Computed values

formula	space group	system	theory	remark	result	lab value
Ag5(BF4)F4	I-4, #82	-	r²SCAN shifted to the HSE06 gap	-	calculated onset above band gap 0.25 eV; onset of direct absorption at 10 per μm 5.04 eV; direct absorption at 589 nm 0.00 per μm; efficiency of an ideal solar cell 0.5 μm thick by direct absorption 7.6 %	-
AgP15	P-1, #2	-	r²SCAN + SOC	The undoped crystal's own electrons and holes change the coefficient by 10 μV/K or more up to 10¹⁸ per cm³ at 900 K, and the second set's often at heavier doping and lower temperature too. Those values hang on the gap, and on giving electrons and holes the same relaxation time. r2SCAN usually makes a gap too narrow. HSE06 gives these bands a gap of 1.64 eV	undoped Seebeck coefficient (best conducting, 600 K) 432 μV/K; undoped Seebeck coefficient (best conducting, 900 K) 275 μV/K; undoped Seebeck coefficient (second, 600 K) 245 μV/K; undoped Seebeck coefficient (second, 900 K) 176 μV/K; undoped Seebeck coefficient (third, 600 K) -973 μV/K; undoped Seebeck coefficient (third, 900 K) -622 μV/K	-
Hf6NiBi2	P-62m, #189	-	r²SCAN+rVV10	-	formation energy -0.33 eV/atom	-
SrPt2Cd3	P6/mmm, #191	-	DFT-PBEsol	-	elastic constant C33 191.7 GPa; elastic constant C44 41.98 GPa; Poisson's ratio (Hill average) 0.325; longitudinal speed of sound in a polycrystal 3.618 km/s; transverse speed of sound in a polycrystal 1.843 km/s; elastic Debye temperature 221.5 K	-
BaTe2	I4/mcm, #140	arsenic substitutional on tellurium (As(Te))	DFT-HSE06	-	transition level above valence band (0/-1) 0.33 eV; transition level below conduction band (0/-1) 0.79 eV	-
RbBrF6	R-3m, #166	hole carriers	HSE06 + SOC	The holes are so heavy that they may hop rather than move in bands, which the calculation assumes	highest power factor over relaxation time (300 K) 14 ×10¹⁰ W/(m K² s); highest power factor over relaxation time (600 K) 16 ×10¹⁰ W/(m K² s); highest power factor over relaxation time (900 K) 14 ×10¹⁰ W/(m K² s)	-
YbMn4Al8(101) surface	I4/mmm, #139	top layer Al, then Al and Mn2Al2	DFT-r2SCAN	-	work function 4.36 eV	-
Cu2CrS4	P-42m	-	r²SCAN+rVV10	-	barrier to sliding 6.53 meV/Å²; barrier to sliding, at the harder gap if there are two 6.53 meV/Å²	-
AlPO4	P21	holes	HSE06 + SOC	-	Seebeck coefficient at 900 K (doping 1e+18 per cm³) 823 μV/K; Seebeck coefficient at 900 K (doping 1e+19 per cm³) 625 μV/K; Seebeck coefficient at 900 K (doping 1e+20 per cm³) 426 μV/K; Seebeck coefficient at 900 K (doping 1e+21 per cm³) 230 μV/K	-
MnSiO3	P21/c, #14	-	DFT-r2SCAN	-	bulk modulus 94 GPa	bulk modulus 102 GPa (clinopyroxene P21/c)
RhPd3Pt2	P4/mmm, #123	-	DFT-r2SCAN	-	plasma frequency 6.52 eV; rms Fermi velocity 4.10 ×10⁵ m/s; resistivity times mean free path 5.86 ×10⁻¹⁶ Ω m²; lowest plasma frequency 5.90 eV; highest plasma frequency 6.80 eV; resistivity times mean free path along best axis 5.43 ×10⁻¹⁶ Ω m²	-
Ba4CaMn2MoO12	R3m	-	r²SCAN+U	-	nearest neighbours (Mn–O) 1.82 Å; nearest neighbours (Mo–O) 1.82 Å; nearest neighbours (Ca–O) 2.18 Å; nearest neighbours (Ba–O) 2.73 Å	-